First-principles data

When Sr₂RuH₆ (Fm3̄m) is calculated with r2SCAN, the molar heat capacity at constant volume at 50 K is 28.8 J/(mol K), the molar heat capacity at constant volume at 100 K is 56.7 J/(mol K), the molar heat capacity at constant volume at 200 K is 84.6 J/(mol K), the molar heat capacity at constant volume at 298 K is 110.7 J/(mol K), the molar heat capacity at constant volume at 600 K is 165.6 J/(mol K) and the molar heat capacity at constant volume at 1000 K is 197.1 J/(mol K).
When MgS (R3m) is calculated with r2SCAN, the molar heat capacity at constant volume at 50 K is 8.2 J/(mol K), the molar heat capacity at constant volume at 100 K is 21.2 J/(mol K), the molar heat capacity at constant volume at 200 K is 37.6 J/(mol K), the molar heat capacity at constant volume at 298 K is 43.6 J/(mol K), the molar heat capacity at constant volume at 600 K is 48.2 J/(mol K) and the molar heat capacity at constant volume at 1000 K is 49.2 J/(mol K). Experimentally, MgS (Fm-3m) has a heat capacity of 45.6 J/(mol K) (298 K).
When KSrVO₄ (P2₁2₁2₁) is calculated with r2SCAN, the molar heat capacity at constant volume at 50 K is 32.9 J/(mol K), the molar heat capacity at constant volume at 100 K is 77.0 J/(mol K), the molar heat capacity at constant volume at 200 K is 117.6 J/(mol K), the molar heat capacity at constant volume at 298 K is 137.9 J/(mol K), the molar heat capacity at constant volume at 600 K is 161.7 J/(mol K) and the molar heat capacity at constant volume at 1000 K is 169.4 J/(mol K).
We ran r2SCAN+rVV10 on Sr5Sb3 (P63/mcm) and found that its molar heat capacity at constant volume at 50 K is 111.2 J/(mol K), its molar heat capacity at constant volume at 100 K is 168.0 J/(mol K), its molar heat capacity at constant volume at 200 K is 190.4 J/(mol K), its molar heat capacity at constant volume at 298 K is 195.2 J/(mol K), its molar heat capacity at constant volume at 600 K is 198.4 J/(mol K) and its molar heat capacity at constant volume at 1000 K is 199.2 J/(mol K).